compound & symmetry & theory & result \\
\hline
YLuSi$_{2}$O$_{7}$ & C2, no. 5 & DFT (PBE) & volume of the conventional unit cell 285.6 Å³; number of atoms in the cell 22 \\
In$_{2}$Ga$_{3}$N$_{5}$ & R3m, no. 160 & DFT-LDA & unit cell volume (hexagonal axes) 383.6 Å³; number of formula units Z 3 \\
Cu$_{2}$In & Pnma, no. 62 & r2SCAN meta-GGA & cell volume (12 atoms) 177.9 Å³ \\
AuAg$_{2}$In$_{2}$ & Fmm2, no. 42 & r2SCAN meta-GGA & unit-cell volume (20 atoms) 400.6 Å³ \\
TiIr$_{2}$Ga & Fm$\bar{3}$m, no. 225 & PET-OMat-S (machine-learned potential) & unit cell volume 235.6 Å³; number of formula units Z 4 \\
NbCoSi & F-43m & SevenNet-l3i5 (machine-learned potential) & volume of the unit cell 181.8 Å³; number of atoms in the cell 12 \\
TiNbSi$_{4}$ & F222, no. 22 & r2SCAN meta-GGA & cell volume 342.9 Å³; number of formula units Z 4 \\
CrIrPtBe & P4mm, no. 99 & DFT (PBEsol) & cell volume (Z = 1) 48.24 Å³ \\
AuPt$_{3}$ & Pmmm, no. 47 & r2SCAN meta-GGA & unit cell volume 63.23 Å³; number of formula units Z 1 \\
RhIr$_{7}$ & Fm$\bar{3}$m, no. 225 & HSE06 hybrid DFT & volume of the conventional unit cell (Z = 4) 445.4 Å³ \\
CaZrGeO$_{5}$ & P$\bar{1}$, no. 2 & r2SCAN meta-GGA & unit cell volume 212.8 Å³; number of atoms in the cell 16 \\
Na$_{3}$Mn$_{2}$BiO$_{6}$ & C2, no. 5 & MACE-MPA-0 (machine-learned potential) & unit-cell volume 310.3 Å³; number of formula units Z 2; volume per atom 12.93 Å³ \\
RbCuHfSe$_{3}$ & P2$_{1}$/m, no. 11 & r2SCAN meta-GGA & cell volume V 314.8 Å³; number of formula units Z 2 \\
Pd$_{5}$SiBi & P4/mmm, no. 123 & r2SCAN meta-GGA & cell volume V (Z = 1) 114.7 Å³; volume per atom 16.38 Å³ \\
Zr6AlGa2N3 & C2/m & WC & cell volume V (24 atoms) 383.8 Å³ \\
Ca2Cu2AsSb & Ama2 & PET-OMAD-S (machine-learned potential) & unit-cell volume 1005 Å³; number of formula units Z 8; volume per atom 20.94 Å³ \\